DFT results

compound  space group  system  method  remark  result
Mg₆AuAg  I4/mmm  -  PBEsol  -  min. optical phonon freq. at Γ (imag. as negative) 42.41 cm-1
SbO2  Pnna  electrons  HSE06+SOC  -  Seebeck coefficient α for a doping density of 1e+18/cm³ at 600 K -605 μV K⁻¹; Seebeck coefficient α for a doping density of 1e+19/cm³ at 600 K -407 μV K⁻¹; Seebeck coefficient α for a doping density of 1e+20/cm³ at 600 K -214 μV K⁻¹; Seebeck coefficient α for a doping density of 1e+21/cm³ at 600 K -62 μV K⁻¹
Cs₂CoPt₂Se₄  Fmmm  -  r2SCAN+rVV10  -  computed E_g 0.94 eV
TiV₂C  Cmcm  -  r²SCAN  -  formation enthalpy -0.44 eV atom⁻¹
β-lithium orthotantalate  C2/c  N_{O}, site 8f at 0.17 0.38 0.86, in the growth that favours it most  r2SCAN with HSE06 band edges  -  formation energy with the Fermi level at midgap 1.31 eV
BaCu₆P₂  P4/mmm  -  r²SCAN  -  Ba 5d PDOS at E_F (states/eV/Ba atom) 0.21; Cu 3d PDOS at E_F (states/eV/Cu atom) 0.13; P 3p PDOS at E_F (states/eV/P atom) 0.43
CuCdGaS3  Cm  Cu on Ga's site, in the growth that favours it most  r2SCAN with HSE06 band edges  further charges may be stable  formation energy with the Fermi level at midgap 0.20 eV
Eu₃BiO₇  P1̄  -  HSE06  -  computed E_g 2.53 eV
Cu₄CrS₄  I4̄2m  -  r²SCAN  -  magnetization M 0.22 μB/atom
NiB₁₂H₁₂  C2/c  -  r2SCAN+rVV10 shifted to the HSE06 gap  -  n_∞ 1.82; ε_inf 3.30; refractive index n (λ = 589 nm) 1.85; Δn (long-wavelength limit) 0.163; double refraction for 589 nm light 0.188; Abbe number (ν_d) 31
ScMn₂Al  P4mm  -  r²SCAN  -  ε_2^inter(0.5 eV) 53; ε_2^inter(0.75 eV) 37; ε_2^inter(1 eV) 39; ε_2^inter(1.25 eV) 30; ε_2^inter(1.5 eV) 28; ε_2^inter(2 eV) 24
Hf₂NiAs₂  P6₃/mmc  -  r²SCAN  -  density of states at the Fermi level 0.13 per eV per atom
AuSbSe  Pc  -  r2SCAN+rVV10  -  m_h* (DOS) 0.94 m_0; 300 K effective density of valence-band states N_V 2.3e+19 cm^-3; energy separation between the two highest valence bands 0.96 eV
CaAu₈Zn₂  C2/m  -  r²SCAN  -  Ca 3d PDOS at E_F (states/eV/Ca atom) 0.24; Au 5d PDOS at E_F (states/eV/Au atom) 0.047; Zn 3d PDOS at E_F (states/eV/Zn atom) 0.004
In₄Sn₄BiSb₃  Pm  -  PBEsol  -  DOS near E_F (about ±0.4 eV) 0.431 states/eV per atom; ΔE vs. P3m1 order 0.148 meV per atom
chalcopyrite copper aluminum diselenide  -  conduction-band electrons  r2SCAN+SOC  -  maximum S²σ/τ at 600 K for abs(S) ≥ 100 μV/K 4.3 ×10¹⁰ W/(m K² s); maximum S²σ/τ at 900 K for abs(S) ≥ 100 μV/K 8.6 ×10¹⁰ W/(m K² s)